Simulation summary

r²SCAN with HSE06 band edges predicts that interstitial Sr (Srᵢ) in Sr₂P₆O₁₇ (P2₁, #4) (in the growth that favours it most) (remark: further charges may be stable) has a formation energy with Fermi level at valence band top (charge +2) of -3.11 eV and a formation energy with Fermi level at valence band top (charge 0) of 4.81 eV.
r²SCAN+rVV10 with HSE06 band edges predicts that a F-for-Se substitution (F(Se)) in In₂GeSe (I4̄2d, #122) (in the growth that favours it most) (remark: further charges may be stable) has a formation energy with Fermi level at valence band top (charge +1) of 0.81 eV and a formation energy with Fermi level at valence band top (charge -1) of 1.80 eV.
r²SCAN with HSE06 band edges predicts that a Sn-for-Ga substitution (Sn(Ga)) in wurtzite gallium phosphide (in the growth that favours it most) has a formation energy with Fermi level at valence band top (charge +1) of -0.52 eV, a formation energy with Fermi level at valence band top (charge 0) of 1.42 eV, a formation energy with Fermi level at valence band top (charge -1) of 3.41 eV and a formation energy with Fermi level at valence band top (charge -2) of 6.22 eV.
r²SCAN with HSE06 band edges predicts that a Cl-for-O substitution (Cl(O)) in strontium zinc oxide (Pnma, #62) (site 4c at 0.26 0.25 0.46, in the growth that favours it most) has a formation energy with Fermi level at valence band top (charge 0) of 2.70 eV and a formation energy with Fermi level at valence band top (charge -1) of 7.14 eV.
r²SCAN+rVV10 with HSE06 band edges predicts that Sr vacancy in Sr4SbAsO (I4mm) (site 4b at 0 0.5 0.16, in the growth that favours it most) (remark: further charges may be stable) has a formation energy with Fermi level at valence band top (charge -1) of 2.32 eV and a formation energy with Fermi level at valence band top (charge -2) of 2.71 eV.
r²SCAN+rVV10 with HSE06 band edges predicts that a missing Zn atom (v(Zn)) in Cd₃ZnTe₄ (P4̄3m, #215) (in the growth that favours it most) (remark: further charges may be stable) has a formation energy with Fermi level at valence band top (charge +2) of 1.83 eV and a formation energy with Fermi level at valence band top (charge -2) of 2.61 eV.
r²SCAN+rVV10 with HSE06 band edges predicts that a missing Zn atom (v(Zn)) in Cd₂ZnSe₂S (Cmc2₁, #36) (in the growth that favours it most) (remark: further charges may be stable) has a formation energy with Fermi level at valence band top (charge +4) of 2.41 eV, a formation energy with Fermi level at valence band top (charge +3) of 1.77 eV, a formation energy with Fermi level at valence band top (charge +2) of 1.48 eV, a formation energy with Fermi level at valence band top (charge 0) of 2.18 eV, a formation energy with Fermi level at valence band top (charge -1) of 2.61 eV and a formation energy with Fermi level at valence band top (charge -2) of 3.59 eV.
r²SCAN with HSE06 band edges gives Pm on Y's site in YScO3 (Ibca) (site 8e at 0 0.25 0.04, in the growth that favours it most) (remark: further charges may be stable) a formation energy with Fermi level at valence band top (charge 0) of 0.44 eV, a formation energy with Fermi level at valence band top (charge -1) of 5.63 eV and a formation energy with Fermi level at valence band top (charge -2) of 10.88 eV.
r²SCAN with HSE06 band edges predicts that antisite Se on the S sublattice (Se(S)) in AgAlSeS (Cc, #9) (in the growth that favours it most) has a formation energy with Fermi level at valence band top (charge 0) of 0.01 eV.
r²SCAN with HSE06 band edges predicts that antisite Li on the Ca sublattice (Li(Ca)) in LiCa₇Ge₃H₃ (Pnma, #62) (site 8d at 0.18 0.12 0.55, in the growth that favours it most) (remark: further charges may be stable) has a formation energy with Fermi level at valence band top (charge -1) of 0.82 eV.
r²SCAN with HSE06 band edges gives a Li-for-Ca substitution (Li(Ca)) in SrCa(CO₃)₂ (Pmc2₁, #26) (in the growth that favours it most) (remark: further charges may be stable) a formation energy with Fermi level at valence band top (charge 0) of 0.97 eV and a formation energy with Fermi level at valence band top (charge -1) of 2.81 eV.
r²SCAN with HSE06 band edges gives the N interstitial (Nᵢ) in indium gallium zinc oxide (R3m, #160) (in the growth that favours it most) (remark: further charges may be stable) a formation energy with Fermi level at valence band top (charge +2) of 2.13 eV, a formation energy with Fermi level at valence band top (charge +1) of 3.01 eV, a formation energy with Fermi level at valence band top (charge 0) of 5.81 eV and a formation energy with Fermi level at valence band top (charge -1) of 9.02 eV.